Simulation summary

| formula | theory | wire-grid polarization extinction ratio (PER) at 248 nm [dB] | transmittance of the wire-grid polarizer at 248 nm [%] |
|---|---|---|---|
| ordoñezite (ZnSb₂O₆) | Meep, on r2SCAN with the gap of HSE06 | 5.4 | 80 |